Simulation summary

[r2SCAN] amorphous Hf32La30Si22Al16 oxide (remark: a learned potential made the glass): static dielectric constant = 14.7
[r2SCAN] amorphous Hf83Si17 oxide (remark: a learned potential made the glass): static dielectric constant = 16.151
[r2SCAN] non-crystalline Hf0.72Ti0.28O2 (remark: a learned potential made the glass): static dielectric constant = 21.181
[r2SCAN] amorphous Pb25La7Te68 oxide (remark: a learned potential made the glass): static dielectric constant = 21.2
[r2SCAN] amorphous Si62B38 oxynitride with 30% N (remark: a learned potential made the glass): static dielectric constant = 4.585
[r2SCAN] non-crystalline Hf0.65Si0.19Ba0.16O1.84 (remark: a learned potential made the glass): static dielectric constant = 13.831
[r2SCAN] non-crystalline As0.14Sb0.36Se0.5 (remark: a learned potential made the glass): static dielectric constant = 24.522
[r2SCAN] amorphous Al91Mg9 oxide (remark: a learned potential made the glass): static dielectric constant = 8.88
[r2SCAN] non-crystalline Si0.69Ca0.25Zr0.06O1.75 (remark: a learned potential made the glass): static dielectric constant = 6.689
[r2SCAN] non-crystalline Al0.83Zr0.17O1.58 (remark: a learned potential made the glass): static dielectric constant = 12.301
[r2SCAN] amorphous As5S70Se25 (remark: a learned potential made the glass): static dielectric constant = 5.67
[r2SCAN] non-crystalline Ge0.18Te0.27Se0.29S0.26 (remark: a learned potential made the glass): static dielectric constant = 11.147